[DFT-r2SCAN] TaNbCo4Al6 (space group I4/mmm), -0.5% biaxial strain in the (100) plane: lowest zone-center optical phonon frequency (negative if imaginary) = 124.9 cm-1
[MACE-MPA-0 (machine-learned potential)] FeTi (space group Cmmm): lowest zone-center optical phonon frequency (negative if imaginary) = 124.8 cm-1
[DFT-r2SCAN] AsGa₄NPSb (space group I4̄): lowest zone-center optical phonon frequency (negative if imaginary) = 90.39 cm-1
[DFT-r2SCAN] kesterite Cu₂S₄SnZn, +3% [001] uniaxial strain, lateral dimensions fixed: lowest zone-center optical phonon frequency (negative if imaginary) = 78.27 cm-1
[DFT-PBEsol] CmNi₂ (space group Fd3̄m) (remark: not the ground state): lowest zone-center optical phonon frequency (negative if imaginary) = 106.6 cm-1
[DFT-HSE06] Pt₂RhZn (space group Cmmm): lowest zone-center optical phonon frequency (negative if imaginary) = 73.12 cm-1
[PET-OMat-S (machine-learned potential)] AlLaTe₂ (space group Pm), uniaxial [001] strain of -2.4%: lowest zone-center optical phonon frequency (negative if imaginary) = 72.90 cm-1
[rVV10] Al4Se3S3 (space group Cm), +1% uniaxial strain along [001]: lowest zone-center optical phonon frequency (negative if imaginary) = 51.43 cm-1
[PET-OMAD-S+D3(BJ) (machine-learned potential)] Li4HCl2Br (space group P2/m): lowest zone-center optical phonon frequency (negative if imaginary) = 36.39 cm-1
[DFT-r2SCAN] Au₂BaO₂ (space group I4₁/amd): lowest zone-center optical phonon frequency (negative if imaginary) = 27.50 cm-1
[DFT-r2SCAN] GaInN₅Y₃ (space group Imm2): lowest zone-center optical phonon frequency (negative if imaginary) = -225.6 cm-1
[PET-OMat-S (machine-learned potential)] In3Al2GaP6 (space group C2/m): lowest zone-center optical phonon frequency (negative if imaginary) = 53.06 cm-1